[DFT (r2SCAN)] BaRh2Ge2 (I4/mmm): volume of the conventional unit cell (Z = 2) = 214.0 Å³
[DFT-PBEsol] Rb2Mg2PSb (P4mm): volume of the conventional unit cell = 178.2 Å³, number of formula units Z = 1
[DFT-PBEsol] Ta8In (I4/mmm): volume of the conventional unit cell = 325.0 Å³, number of formula units Z = 2
[r2SCAN+D3(BJ)] La2GeBr2 (R-3m): volume of the conventional unit cell (hexagonal axes) = 503.6 Å³, number of formula units Z = 3
[r2SCAN+rVV10] RbNaIn2F6 (Pc): volume of the conventional unit cell = 319.8 Å³, number of atoms in the cell = 20, volume per atom = 15.99 Å³
[hybrid DFT (HSE06)] CuZn2Al (Pmm2): volume of the conventional unit cell (4 atoms) = 56.67 Å³
[r2SCAN+U] Cs4NiOF4 (I4/mmm): volume of the conventional unit cell (Z = 4) = 921.2 Å³
[PET-OMat-S (machine-learned potential)] Ag8Al2P (C2/m): volume of the conventional unit cell = 398.5 Å³, number of formula units Z = 2, volume per atom = 18.11 Å³
[DFT-PBEsol] BaCa2Mg (P4mm): volume of the conventional unit cell = 159.7 Å³, number of atoms in the cell = 4
[DFT-PBE] CoIrNi2Si4 (P21/m): volume of the conventional unit cell = 204.6 Å³, number of formula units Z = 2
[MACE-MPA-0 (machine-learned potential)] corundum-type In2O3 (R-3c): volume of the conventional unit cell (hexagonal axes, 30 atoms) = 397.1 Å³
[PET-OMAD-S (machine-learned potential)] wurtzite GaAs: volume of the conventional unit cell = 90.86 Å³, number of atoms in the cell = 4, volume per atom = 22.72 Å³
[r2SCAN+rVV10] TlBeF3 (P21/m): volume of the conventional unit cell = 305.4 Å³, number of formula units Z = 4
[r2SCAN+rVV10] HgIn2Te4 (P212121): volume of the conventional unit cell = 985.9 Å³, number of atoms in the cell = 28
[PET-OMAD-S (machine-learned potential)] In3AlP2Sb2 (Cmm2): volume of the conventional unit cell = 452.3 Å³, number of atoms in the cell = 16
[MACE-MPA-0 (machine-learned potential)] CrPt6Ga (P4/mmm): volume of the conventional unit cell = 121.6 Å³, number of atoms in the cell = 8